First-principles data

Within r²SCAN, NaCl-type ThC is found to have a V/N of 19.3 Å3/atom.
Ti₄CuAu₃ (space group P4mm, No. 99) was studied in r²SCAN, where its net spin moment equals 0.00 μB/atom.
Sr₂SiSe₂S₂ (space group P2₁/m, No. 11) was studied in r²SCAN+rVV10, where its V/N equals 26.0 Å3/atom.
Within PBE0, a F–C defect pair (FO–CO) in bixbyite In₂O₃ (space group Ia3̄, No. 206) (remark: the host may rearrange around C_O–F_O(+5); C_O–F_O(+5) may not be converged) is found to have a (5+/3+) CTL above the VBM of 2.18 eV.
Within PBE0, Li₂CdCl₂Br₂ (space group Cmmm, No. 65) (keeping the Li₂MgCl₂Br₂ lattice) is found to have a calculated smallest valence-to-conduction band gap at the same k-point of 5.201 eV.
ordered TlTe₀.₅S₁.₅ (space group Pnma, No. 62) was studied in r²SCAN+rVV10 shifted to the HSE06 gap, where its refractive index n (λ → ∞) equals 3.04, its optical permittivity ε_opt equals 9.25, its n at 589 nm equals 3.73, its long-wavelength refractive-index anisotropy equals 0.292, its Δn at 589 nm equals 0.468 and its E_onset (direct absorption, α = 1/μm) equals 1.96 eV.
Within r²SCAN, ThNiSi (space group I4₁md, No. 109) is found to have a maximum phonon energy of 44 meV.
Within r²SCAN, V₂C (space group Pnma, No. 62) is found to have an imaginary part of the interband dielectric function at 0.5 eV of 70, an imaginary part of the interband dielectric function at 0.75 eV of 57, an imaginary part of the interband dielectric function at 1 eV of 45, an imaginary part of the interband dielectric function at 1.25 eV of 36, an imaginary part of the interband dielectric function at 1.5 eV of 32 and an imaginary part of the interband dielectric function at 2 eV of 27.
Within r²SCAN, CaBiO(PO₄) (space group P1̄, No. 2) (600 K) is found to have a frequency below which phonons contribute 50% of κ_L of 43 cm⁻¹ and a frequency below which phonons contribute 90% of κ_L of 274 cm⁻¹.
Within r²SCAN, ordered In₀.₅Al₀.₅N (space group Pmc2₁, No. 26) is found to have a pressure coefficient dω/dp of the highest optical phonon of 5.6 cm-1/GPa, a mode Grüneisen parameter γ of the highest optical phonon of 1.34, a min. Grüneisen γ (modes ≥ 50 cm-1) of -0.5 and an elastic bulk modulus of 173 GPa.
Within r²SCAN, TaNi₂B₂ (space group I4/mmm, No. 139) is found to have a CIELAB lightness L* of 78, an a* coordinate in CIELAB color space of -1, a CIELAB b* of 6 and a CIELAB chroma C* of 6.
Within r²SCAN, V₂MoRh₉ (space group R3m, No. 160) is found to have a modulus of elasticity in shear of 149 GPa, a Young modulus of 380 GPa, a transverse contraction ratio of 0.28, a density ρ of 11.4 g/cc, a bulk modulus of 284 GPa and a universal anisotropy index (5G_V/G_R + K_V/K_R − 6) of 0.17.
Within r²SCAN, CuTaNbTe₄ (space group Pm, No. 6) is found to have an optical dielectric constant (real part, 633 nm) of 9.7 and an imaginary part of the dielectric constant at a wavelength of 633 nm of 7.1.
VSe2 (space group P63/mmc) was studied in r²SCAN+rVV10, where its net spin moment equals 0.00 μB/atom.
kesterite Cu₂ZnGeSe₄ was studied in r²SCAN, where its B_0 equals 68 GPa.
PbIn2PaBr8 (space group P2/m) was studied in r²SCAN+rVV10, where its size of the spin moment per protactinium atom with spin-orbit interaction included equals 0.89 μB and its total spin mag. moment incl. SO coupling equals 0.93 μB per formula unit.